Calculated properties

Crystal & Space group & Method & Result & experimental value \\
\hline
Sr₂MnSbSe₅ & #36 & r2SCAN+rVV10 & energy above hull 59 meV/atom; cohesive energy 3.93 eV/atom; states at Fermi level 0.36 per eV per atom; unenhanced Sommerfeld coefficient 7.65 mJ/(mol K²); density 5.18 g/cm³; formation energy with spin-orbit coupling -1.302 eV/atom & - \\
HgPt2Se3 & P-3m1 & DFT-r2SCAN & energy above hull 0.0 meV/atom; cohesive energy 3.67 eV/atom; states at Fermi level 0.12 per eV per atom; unenhanced Sommerfeld coefficient 1.62 mJ/(mol K²); density 10.64 g/cm³; formation energy with spin-orbit coupling -0.416 eV/atom & density = 10.9 g/cm³ (jacutingaite, synthetic) \\
Pd₃CuZn₂ & #123 & DFT-r2SCAN & energy above hull 13 meV/atom; cohesive energy 3.66 eV/atom; states at Fermi level 0.24 per eV per atom; unenhanced Sommerfeld coefficient 3.42 mJ/(mol K²); density 10.41 g/cm³ & - \\
Cr₃VTe₈ & #2 & r2SCAN+rVV10 & energy above hull 56 meV/atom; cohesive energy 3.38 eV/atom; states at Fermi level 0.40 per eV per atom; unenhanced Sommerfeld coefficient 11.4 mJ/(mol K²); density 6.38 g/cm³; formation energy with spin-orbit coupling -0.369 eV/atom & - \\
LaRh₆Ge₄ & #187 & DFT-r2SCAN & energy above hull 0.0 meV/atom; cohesive energy 5.52 eV/atom; states at Fermi level 0.34 per eV per atom; unenhanced Sommerfeld coefficient 8.9 mJ/(mol K²); density 10.04 g/cm³ & - \\
MgAu3Zn & P21/m & DFT-r2SCAN & energy above hull 12 meV/atom; cohesive energy 3.06 eV/atom; states at Fermi level 0.23 per eV per atom; unenhanced Sommerfeld coefficient 2.70 mJ/(mol K²); density 13.53 g/cm³; formation energy with spin-orbit coupling -0.378 eV/atom & - \\
YAuZn₁₁ & #12 & DFT-r2SCAN & energy above hull 21 meV/atom; cohesive energy 2.06 eV/atom; states at Fermi level 0.25 per eV per atom; unenhanced Sommerfeld coefficient 7.7 mJ/(mol K²); density 8.28 g/cm³; formation energy with spin-orbit coupling -0.243 eV/atom & - \\
TaVCrRu & #99 & DFT-r2SCAN & energy above hull 54 meV/atom; cohesive energy 5.84 eV/atom; states at Fermi level 0.31 per eV per atom; unenhanced Sommerfeld coefficient 2.96 mJ/(mol K²); density 11.44 g/cm³; formation energy with spin-orbit coupling -0.241 eV/atom & - \\